Calculated properties

Ni$_{6}$MoO$_{8}$ in Fm$\bar{3}$m / r2SCAN+U / net moment: 2.00 μB/formula unit
Lu$_{2}$Hf$_{3}$ in P2$_{1}$/m / DFT (r2SCAN) / total magnetic moment: 0.00 μB per formula unit
TaNbN$_{2}$ in P$\bar{6}$ / DFT (r2SCAN) / total spin moment: 0.00 μB per formula unit
LuAgTe$_{2}$ in P$\bar{4}$2$_{1}$m / r2SCAN+rVV10 / net moment per formula unit: 0.00 μB